| Compound | Space group | Functional | Result |
|---|---|---|---|
| orthorhombic Cs2MgGe3Se8 | P212121 | LDA | conventional cell volume (Z = 4) 1589 Å³ |
| trigonal In4TeSe2S | P3m1 | LDA | cell volume (8 atoms) 229.9 Å³ |